DFT results

[PBE] orthorhombic Sc3Co2Ge3 (Cmcm): unit cell volume = 531.5 Å³, number of formula units Z = 4, volume per atom = 16.61 Å³
[rev-vdW-DF2] hexagonal Kr (P63/mmc) (remark: doubtful: two programs disagree under rev-vdW-DF2): conventional cell volume (2 atoms) = 91.03 Å³
[r²SCAN] monoclinic SnSi2O5 (P21/c): cell volume (Z = 4) = 450.6 Å³
[PET-MAD-S 1.6+D3(BJ) (machine-learned potential)] ZnB2C8N8 (P-3m1): unit cell volume = 286.7 Å³, number of formula units Z = 1
[r²SCAN] orthorhombic Ba3SiI2 (Immm): conventional cell volume = 528.5 Å³, number of formula units Z = 2
[r²SCAN] trigonal HfAl4C4 (P-3m1): unit cell volume (18 atoms) = 210.1 Å³
[PBE] In2AlGaO6 (R3): unit cell volume (hexagonal axes) = 337.1 Å³, number of atoms in the cell = 30, volume per atom = 11.24 Å³
[r²SCAN] tetragonal BaMgPt2In (I-4m2): unit cell volume (10 atoms) = 234.4 Å³
[PET-MAD-S 1.6 (machine-learned potential)] monoclinic C4H7I2NS2 (Cc): cell volume (64 atoms) = 1014 Å³
[LDA] orthorhombic Pb4GeSn3 (Amm2): volume of the conventional unit cell = 537.4 Å³, number of formula units Z = 2
[r²SCAN] orthorhombic Hf4ZrN5 (Immm): cell volume (20 atoms) = 232.0 Å³
[PET-OMAD-S (machine-learned potential)] tetragonal RuTaAl2 (I4/mmm): unit cell volume = 120.5 Å³, number of atoms in the cell = 8, volume per atom = 15.06 Å³
[r²SCAN] rhombohedral RbCrF6 (R-3): volume of the unit cell (hexagonal axes) = 358.6 Å³, number of formula units Z = 3
[r²SCAN] triclinic ScMoO2 (P-1): volume of the unit cell = 889.9 Å³, number of atoms in the cell = 72, volume per atom = 12.36 Å³
[HSE06+D3(BJ)] hexagonal SnSTe (P63mc): volume of the unit cell (Z = 2) = 151.8 Å³
[r²SCAN] orthorhombic Ir2AuZn3 (Cmmm): unit cell volume = 168.8 Å³, number of atoms in the cell = 12
[MACE-MPA-0 (machine-learned potential)] hexagonal Cs2S (P63/mmc): unit cell volume (6 atoms) = 237.6 Å³
[WC] tetragonal InLiS (P4/mmm): unit cell volume (3 atoms) = 64.17 Å³, volume per atom = 21.39 Å³
[r²SCAN+rVV10] orthorhombic YMnIr (Imma): unit cell volume = 212.8 Å³, number of atoms in the cell = 12, volume per atom = 17.73 Å³
[MS2] bcc Rb: unit cell volume (2 atoms) = 179.4 Å³
[HSE06] Y2Sc2Sn2N (I4/mmm): conventional cell volume (Z = 2) = 309.6 Å³, volume per atom = 22.12 Å³
[PET-OMat-S (machine-learned potential)] monoclinic Fe2CoMn (P2/m): unit cell volume = 45.31 Å³, number of formula units Z = 1
[PBEsol] monoclinic Sc2O2S (C2/c): cell volume V (Z = 4) = 272.4 Å³
[r²SCAN+U] orthorhombic FeHPO3 (Cmc21): conventional cell volume (Z = 4) = 276.7 Å³